formula, symmetry, theory, remark, result
CeMgRu, C2/m, DFT (r2SCAN), -, total magnetic moment 0.00 μB/formula unit
FeCoSi, Pnma, DFT (r2SCAN), -, magnetic moment 3.43 μB per formula unit
Th6PdC4, Cmcm, DFT (r2SCAN), -, total spin moment 0.00 μB/formula unit
Sr2LaTaO6, Pc, DFT (r2SCAN), -, total magnetic moment 0.00 μB/formula unit
BiBrCl2, Pnma, r2SCAN+D4, -, total spin moment 0.00 μB per formula unit
PbGa2O4, Ama2, hybrid DFT (HSE06), -, total spin moment 0.00 μB per formula unit
Ga5Si2As5Se4, C2, r2SCAN+rVV10, -, total spin moment per formula unit 0.00 μB
Co2AlGe2, P-3m1, DFT (r2SCAN), -, net moment per formula unit 0.00 μB
CuNiCo6Al4, I4/mmm, HSE12s, doubtful: the cell isn't fully relaxed; another spin order may be lower, M_tot 11.51 μB per formula unit
tin(II) selenide (SnSe), P213, vdW-DF3-opt2, -, M_tot 0.00 μB per formula unit
TiCoCuZn, F-43m, r2SCAN+SOC, other calculations of this phase find no net moment, magnetic moment 1.52 μB/formula unit
UMoO5, Pcca, r2SCAN+U, -, magnetic moment 0.00 μB/formula unit
TlLaTe4, P4/nbm, r2SCAN+rVV10, -, magnetic moment 0.00 μB per formula unit
BiGa2Te3, Immm, r2SCAN+rVV10, -, total spin moment 0.00 μB per formula unit
Ni7Sb, Fm-3m, DFT (r2SCAN), another spin order may be lower, magnetic moment per formula unit 3.26 μB
Hf9Ga2C6, P-31m, DFT (r2SCAN), -, magnetic moment per formula unit 0.00 μB
MnBrCl, Pmm2, r2SCAN+rVV10, -, magnetic moment per formula unit 0.00 μB
ErAs, Fm-3m, PW91, other calculations of this phase find no net moment, net magnetic moment 2.81 μB per formula unit
Ni4H3, Cmmm, DFT (r2SCAN), the magnetic order is undecided, net magnetic moment 0.00 μB per formula unit
W2Re, C2/m, DFT (r2SCAN), -, magnetic moment 0.00 μB/formula unit
CdTeO4, P2/c, r2SCAN+rVV10, -, total magnetic moment per formula unit 0.00 μB
Cs2Rh2NiS4, Cmcm, DFT (r2SCAN), another spin order may be lower, magnetic moment per formula unit 2.00 μB
Cu2SiSe3, Cmc21, HSEsol, -, magnetic moment per formula unit 0.00 μB
Sc6Ga2O, P21/c, DFT (r2SCAN), the magnetic order is undecided, net magnetic moment 3.73 μB per formula unit